Simulation summary

- inverse perovskite Ba$_3$PbO(111) slab (Pm$\bar{3}$m), terminated by half a layer of O over Ba$_3$Pb: r²SCAN+rVV10 E$_{vac}$ − E$_F$ 2.65 eV
- a-Hf$_{16.67}$Si$_{16.67}$O$_{66.67}$, N$_{\mathrm{O}}$ center: HSE06 (remark: this method failed its lab check; a learned potential made the glass) standard deviation over sites of the +1/0 transition level above the valence band edge 0.75 eV, standard deviation over sites of the 0/-1 transition level above the valence band edge 0.18 eV, standard deviation over sites of the +1/-1 transition level above the valence band edge 0.41 eV
- HfMoP (P$\bar{6}$2m): Eliashberg theory (on r²SCAN's linear response, with PBEsol's spin-orbit correction) linear specific heat coefficient γ$_{el}$ (r2SCAN, incl. any SOC correction) 3.01 mJ/(mol K²), superconducting transition temperature from anisotropic Eliashberg theory in r2SCAN, including any correction for spin-orbit coupling 0.0 K, total EPC strength 0.27, isotropic Eliashberg T$_c$ 0.0 K, r2SCAN λ⟨ω²⟩ with spin-orbit correction where applied 184 meV², r2SCAN logarithmically averaged phonon energy ħω_log, with the spin-orbit coupling correction if any 20.8 meV
- C$_{14}$H$_{15}$NO (Pc): r²SCAN+rVV10 absolute value of the nuclear quadrupole coupling constant of nitrogen 3.80 MHz, maximum nitrogen nuclear quadrupole resonance (NQR) frequency 3.12 MHz
- ordered W$_{0.5}$Mo$_{0.5}$SeS (P3m1), absolute temperature 600 K: r²SCAN+rVV10 phonon frequency below which 50% of the heat is carried for a grain size of 100 nm 101 cm^-1, phonon frequency below which 90% of the heat is carried for a grain size of 100 nm 155 cm^-1
- Fr$_8$Br$_4$Cl$_3$ (C2/m): r²SCAN+rVV10 theoretical energy gap including spin-orbit interaction 0.00 eV
- K$_3$GaTe$_3$(011) slab (P2$_1$/c), terminated by Te over K and Ga, from the bulk band edges: HSE06 surface ionization potential 5.13 eV
- BaV2O2F8 (P-1): r²SCAN+rVV10 mass-specific isochoric heat capacity at 298 K 0.605 kJ/(kg K)
- NaCa3RuO6 (R-3c): r2SCAN Néel temperature T$_N$ 79 K, mean-field transition temperature T$_{MF}$ 104 K, Weiss temperature -114 K, magnon bandwidth 19 meV, maximum spin-wave velocity 9.6 km/s
- ScMg$_2$Ag (I4/mmm): r2SCAN occupation n_3d per Sc atom 2.2, DOS-weighted average of E − E$_F$ over occupied Sc 3d states -1.21 eV, occupation n_4d per Ag atom 9.8, DOS-weighted average of E − E$_F$ over occupied Ag 4d states -5.32 eV
- Cs$_3$CaGe$_2$Cl$_9$ (P$\bar{3}$m1): r²SCAN+rVV10 shifted to the HSE06 gap refractive index extrapolated to infinite wavelength 1.95, optical permittivity ε$_{opt}$ 3.79, n(589 nm) 2.03, static electronic birefringence 0.008, birefringence at a wavelength of 589 nm 0.012, Abbe value 13
- Sr2TaN3 (Cmcm): r2SCAN absolute value of the nuclear quadrupole coupling constant of tantalum 1336 MHz, maximum tantalum nuclear quadrupole resonance (NQR) frequency 283 MHz